Computed values

According to r2SCAN+rVV10, HfSb [P6₃/mmc] has a calculated density of 10.16 g/cm^3, a decomposition energy ΔEd (compound minus competing phases) of 49 meV atom⁻¹, an energy of cohesion of 5.34 eV atom⁻¹ and a density of states at the Fermi level of 0.53 per eV per atom.
According to r2SCAN+U, Ba3VSiO7 [P21] has a calculated density of 4.92 g/cm^3 and a decomposition energy ΔEd (compound minus competing phases) of 63 meV atom⁻¹.
At the DFT-r2SCAN level, inverse perovskite Lu₃InN shows a calculated density of 10.67 g/cm^3, a decomposition energy ΔEd (compound minus competing phases) of -61 meV atom⁻¹ and a density of states at the Fermi level of 0.38 per eV per atom.
According to DFT-PBE, CdTe [Pm3̄n] has a calculated density of 4.42 g/cm^3, a decomposition energy ΔEd (compound minus competing phases) of 82 meV atom⁻¹ and an energy of cohesion of 1.96 eV atom⁻¹. As measured, CdTe (ZnS type, F-43m) has a cohesive energy of 99 kcal/mol (atomization enthalpy at 298 K, thermochemical cycle). As measured, CdTe (cubic, F-43m) has a density of 5.86 g/cm³.
According to DFT-PBE, LuIr₃B₂ [P6/mmm] has a calculated density of 15.98 g/cm^3, an energy of cohesion of 7.10 eV atom⁻¹ and a density of states at the Fermi level of 0.29 per eV per atom.
At the r2SCAN+rVV10 level, RbCuSe [Cmcm] shows a calculated density of 3.97 g/cm^3, a decomposition energy ΔEd (compound minus competing phases) of -7 meV atom⁻¹ and an energy of cohesion of 3.35 eV atom⁻¹.
According to r2SCAN+rVV10, K₂BaI₄ [Pbam] has a calculated density of 3.69 g/cm^3, a decomposition energy ΔEd (compound minus competing phases) of 35 meV atom⁻¹ and an energy of cohesion of 3.24 eV atom⁻¹. When K2BaI4 (I-43d) is measured, the density is 4.12 g/cm³ (Eu2+-doped).
At the DFT-PBE level, Cs₃TaTe₄ [I4̄3m] shows a calculated density of 4.46 g/cm^3, a decomposition energy ΔEd (compound minus competing phases) of -54 meV atom⁻¹ and an energy of cohesion of 3.32 eV atom⁻¹.
According to DFT-r2SCAN, Cs₆AuO₂Cl [P6̄m2] has a calculated density of 4.76 g/cm^3, a decomposition energy ΔEd (compound minus competing phases) of 7 meV atom⁻¹ and an energy of cohesion of 2.66 eV atom⁻¹.
At the DFT-r2SCAN level, allabogdanite (Fe₂P) [Pnma] shows a calculated density of 7.12 g/cm^3, a decomposition energy ΔEd (compound minus competing phases) of 7 meV atom⁻¹, an energy of cohesion of 4.56 eV atom⁻¹ and a density of states at the Fermi level of 0.23 per eV per atom. In the lab, Fe2P (Pnma) shows a density of 6.86 g/cm³ (allabogdanite).
At the r2SCAN+rVV10 level, CaBe2Sb2 [P-3m1] shows a calculated density of 4.57 g/cm^3 and an energy of cohesion of 3.51 eV atom⁻¹.
According to r2SCAN+rVV10, P₅Te [C2/m] has a calculated density of 3.47 g/cm^3, a decomposition energy ΔEd (compound minus competing phases) of 127 meV atom⁻¹, an energy of cohesion of 3.25 eV atom⁻¹ and a density of states at the Fermi level of 0.08 per eV per atom.
According to DFT-r2SCAN, CaNiPF [P4/nmm] has a calculated density of 4.18 g/cm^3, a decomposition energy ΔEd (compound minus competing phases) of 38 meV atom⁻¹, an energy of cohesion of 4.88 eV atom⁻¹ and a density of states at the Fermi level of 0.37 per eV per atom.
According to r2SCAN+rVV10, NaBaCuO₃ [Cmcm] has a calculated density of 5.29 g/cm^3 and an energy of cohesion of 4.37 eV atom⁻¹.
At the DFT-r2SCAN level, BaSi₃ [I4/mmm] shows a calculated density of 4.12 g/cm^3, a decomposition energy ΔEd (compound minus competing phases) of 161 meV atom⁻¹, an energy of cohesion of 4.19 eV atom⁻¹ and a density of states at the Fermi level of 0.32 per eV per atom.
At the DFT-r2SCAN level, LiSrN [P4₂/mmc] shows a calculated density of 3.34 g/cm^3, a decomposition energy ΔEd (compound minus competing phases) of -16 meV atom⁻¹ and an energy of cohesion of 3.33 eV atom⁻¹.
At the r2SCAN+U level, GaV2O4 [I41md] shows a calculated density of 5.33 g/cm^3 and a decomposition energy ΔEd (compound minus competing phases) of -61 meV atom⁻¹.
According to DFT-r2SCAN, La₂FeN₃ [Immm] has a calculated density of 6.97 g/cm^3, a decomposition energy ΔEd (compound minus competing phases) of -135 meV atom⁻¹ and an energy of cohesion of 5.68 eV atom⁻¹.
According to rev-vdW-DF2, Ta₂MoS₆ [P3m1] has a calculated density of 6.39 g/cm^3, a decomposition energy ΔEd (compound minus competing phases) of 34 meV atom⁻¹ and a density of states at the Fermi level of 0.32 per eV per atom.
According to r2SCAN+rVV10, K₂TeI₂Cl₄ [C2/m] has a calculated density of 3.35 g/cm^3, a decomposition energy ΔEd (compound minus competing phases) of 22 meV atom⁻¹ and an energy of cohesion of 2.67 eV atom⁻¹.
According to r2SCAN+rVV10, In₃ICl₂ [C2/m] has a calculated density of 4.83 g/cm^3 and an energy of cohesion of 2.84 eV atom⁻¹.
According to DFT-r2SCAN, AgAuSb₂ [P3̄m1] has a calculated density of 9.54 g/cm^3 and a density of states at the Fermi level of 0.438 per eV per atom.
According to DFT-r2SCAN, AgRe₂O₈ [P4̄m2] has a calculated density of 4.53 g/cm^3 and an energy of cohesion of 5.04 eV atom⁻¹.
At the DFT-r2SCAN level, LiMoO₂(AsO₄) [Pna2₁] shows a calculated density of 3.59 g/cm^3, a decomposition energy ΔEd (compound minus competing phases) of 32 meV atom⁻¹ and an energy of cohesion of 4.86 eV atom⁻¹.